DFT results

crystal, space group, theory, remark, result
rock salt yttrium nitride, -, HSE06+D3, -, cell volume (Z = 4) 112.9 Å³; volume per atom 14.11 Å³
In2Ga3AsP4, R3m, r2SCAN meta-GGA, -, "cell volume (hexagonal axes, 30 atoms) 687.3 Å³; volume per atom 22.91 Å³"
BeAlNi2, Fm-3m, MS2, -, cell volume (Z = 4) 164.4 Å³
Cs2CdO2, I4/mmm, GGA-PBEsol, -, cell volume (Z = 2) 273.4 Å³
YGaH2, Cmcm, r2SCAN meta-GGA, -, cell volume 192.2 Å³; number of formula units Z 4; volume per atom 12.01 Å³
In4BP5, R3m, PET-OMAD-S (machine-learned potential), -, cell volume (hexagonal axes) 678.1 Å³; number of atoms in the cell 30
hcp lutetium, -, r2SCAN meta-GGA, -, cell volume (2 atoms) 57.99 Å³
Mg4AuAl, I422, EAM (force field), doubtful: it relaxed to a cell whose proportions differ from the given one's by over 8%, cell volume 253.2 Å³; number of formula units Z 2
Mn3Co6Ge2Te, Immm, r2SCAN meta-GGA, -, cell volume (Z = 2) 292.6 Å³
WAg, Cmmm, PW91+SOC, doubtful: it relaxed to a cell whose proportions differ from the given one's by over 8%, cell volume (4 atoms) 67.31 Å³; volume per atom 16.83 Å³
CoSc2O, R-3m, r2SCAN+rVV10, -, cell volume (hexagonal axes) 161.1 Å³; number of atoms in the cell 12; volume per atom 13.42 Å³
Ca2AuNi2, Immm, PET-OMat-S (machine-learned potential), -, cell volume 196.1 Å³; number of atoms in the cell 10
Pb2SeTe, R3m, PET-MAD-S 1.6 (machine-learned potential), -, cell volume (hexagonal axes) 1019 Å³; number of atoms in the cell 24; volume per atom 42.48 Å³
PdAgCuO4, Imma, BEEF-vdW, -, cell volume (28 atoms) 352.6 Å³; volume per atom 12.59 Å³
Nb3Mo4, R3m, GGA-PBEsol, -, cell volume (hexagonal axes) 339.1 Å³; number of formula units Z 3
Pt6Al7InSi, P1, MACE-MPA-0 (machine-learned potential), -, cell volume 247.2 Å³; number of formula units Z 1
NdZrAs, P4/nmm, r2SCAN meta-GGA, -, cell volume 143.8 Å³; number of atoms in the cell 6
alpha-germanium telluride, R3m, r2SCAN+rVV10, -, cell volume (hexagonal axes) 163.9 Å³; number of atoms in the cell 6
CoFeO(PO4), Imma, r2SCAN meta-GGA, -, cell volume (Z = 4) 352.0 Å³; volume per atom 11.00 Å³
K2Na2Cu4Te3Se, Cm, PET-OMAD-S+D3(BJ) (machine-learned potential), -, cell volume 541.3 Å³; number of formula units Z 2
Zr4Al, I4/m, r2SCAN+SOC, -, cell volume 216.7 Å³; number of formula units Z 2; volume per atom 21.67 Å³
MnZnF4, P-1, r2SCAN+rVV10, not the ground state, cell volume (24 atoms) 285.3 Å³
cristobalite-type boron phosphate, -, r2SCAN+rVV10, -, cell volume 123.4 Å³; number of atoms in the cell 12
TiMoS2Se2, P-6m2, rVV10, -, cell volume 122.5 Å³; number of atoms in the cell 6; volume per atom 20.42 Å³
InAlB2P4, Pm, GGA-PBEsol, -, cell volume (8 atoms) 134.3 Å³; volume per atom 16.79 Å³
Ta2SiGe, Pmmm, GGA-PBEsol, -, cell volume 63.68 Å³; number of atoms in the cell 4; volume per atom 15.92 Å³
Er3BeCrS7, P63, r2SCAN meta-GGA, -, cell volume 467.3 Å³; number of atoms in the cell 24
Au3Ag2Cu7, P-4m2, GGA-PBEsol, -, cell volume 164.0 Å³; number of formula units Z 1
beta-Li3N, P63/mmc, PET-OMat-S+D3(BJ) (machine-learned potential), -, cell volume 63.54 Å³; number of formula units Z 2
Na2ZnPd2O6, C2/m, r2SCAN meta-GGA, -, cell volume (22 atoms) 258.5 Å³
Zr2CSi, Pmc21, HSE06 hybrid DFT, -, cell volume 115.7 Å³; number of formula units Z 2
lead bromide (PbBr2), P-62m, r2SCAN meta-GGA, -, cell volume 267.8 Å³; number of atoms in the cell 9